DFT results

Ba2SrCaP2O (space group Immm)
functional: SevenNet-0 (machine-learned potential)
cell volume V (Z = 2): 382.6 Å³
volume per atom: 27.33 Å³

MgCaSi (space group Pnma)
functional: r²SCANh
cell volume: 273.5 Å³
number of atoms in the cell: 12

LiBO2 (space group P212121)
functional: r²SCAN
unit cell volume: 150.7 Å³
number of formula units Z: 4

Pd<sub>2</sub>NiTi<sub>3</sub>Ge<sub>3</sub> (space group Amm2)
functional: r²SCAN
unit cell volume (Z = 2): 268.7 Å³
volume per atom: 14.93 Å³

Ir<sub>3</sub>Ca<sub>2</sub>As<sub>4</sub> (space group P4mm)
functional: PBEsol
cell volume (9 atoms): 167.9 Å³

GaIn<sub>3</sub>Te<sub>2</sub>Se<sub>2</sub> (space group Pm)
functional: r²SCAN+D3(BJ)
unit cell volume: 504.1 Å³
number of atoms in the cell: 16
volume per atom: 31.51 Å³

In<sub>2</sub>CaO<sub>4</sub> (space group Cmcm)
functional: r²SCAN+D3(BJ)
unit cell volume: 350.6 Å³
number of atoms in the cell: 28

Ag
functional: PET-OMAD-S (machine-learned potential)
unit-cell volume (4 atoms): 66.41 Å³

Fe<sub>2</sub>Ba<sub>2</sub>NaN<sub>3</sub> (space group C2/c)
functional: HSE06
volume of the unit cell: 593.2 Å³
number of atoms in the cell: 32

MgReS4 (space group P2/m)
functional: PET-OMat-S (machine-learned potential)
conventional cell volume (Z = 1): 107.6 Å³

Ga<sub>3</sub>Ca<sub>2</sub>SrGe<sub>3</sub>H<sub>3</sub> (space group R3)
functional: PW91
volume of the conventional unit cell (hexagonal axes): 669.8 Å³
number of atoms in the cell: 36

Pt<sub>3</sub>Hf<sub>2</sub>Sc (space group P4/mmm)
functional: HISS
unit-cell volume (6 atoms): 111.2 Å³